Simulation summary

TiNbMoRu (space group F-43m) by BEEF-vdW => volume 15.8 Å³/atom
SrBiO₂(NO₃) (space group No. 8), hole carriers by HSE06 with spin–orbit coupling => highest power factor over relaxation time (300 K) 5.9 ×10¹⁰ W/(m K² s), highest power factor over relaxation time (600 K) 14 ×10¹⁰ W/(m K² s), highest power factor over relaxation time (900 K) 19 ×10¹⁰ W/(m K² s)
C3H5N3O4 (space group Cc), at 1.5 GPa by HSE06+D3(BJ) => calculated smallest direct gap 5.183 eV
Ca2Rh3As4 (space group Fmmm) by r2SCAN => plasma frequency 2.37 eV, rms Fermi velocity 2.91 ×10⁵ m/s, resistivity times mean free path 27.2 ×10⁻¹⁶ Ω m², lowest plasma frequency 1.71 eV, highest plasma frequency 3.10 eV, resistivity times mean free path along best axis 16.2 ×10⁻¹⁶ Ω m²
SrCaCdAsP (space group No. 36) by r2SCAN+rVV10 => mean Bader charge (Sr) 1.45 e, mean Bader charge (Ca) 1.40 e, mean Bader charge (Cd) 0.29 e, mean Bader charge (As) -1.49 e, mean Bader charge (P) -1.65 e
EuNi₅In (space group No. 166) by r2SCAN => mean Bader basin volume (Eu) 16.9 Å³, mean Bader basin volume (Ni) 13.2 Å³, mean Bader basin volume (In) 18.2 Å³
Sr₆Sb₂PSe (space group No. 14) by r2SCAN+rVV10 => net spin moment (with spin-orbit coupling) 0.97 μB per formula unit
MgHgS₂ (space group No. 115), temperature: 300 by Boltzmann equation in PBEsol => mean lattice thermal conductivity at 300 K by the Boltzmann equation in PBEsol 2.61 W/(m K), lattice thermal conductivity in its worst direction at 300 K by the Boltzmann equation in PBEsol 1.60 W/(m K), ratio of the best direction's lattice thermal conductivity to the worst's at 300 K by the Boltzmann equation in PBEsol 1.94, mean width of the phonons, as a share of their frequency, at 300 K by the Boltzmann equation in PBEsol 3.41 %, share of the lattice thermal conductivity that is tunnelling between modes at 300 K by the Boltzmann equation in PBEsol 3.63 %